First-principles data

At the r²SCAN level, BaLiCsF<sub>4</sub> (space group Cmcm) shows an electron effective mass of 0.64 m₀.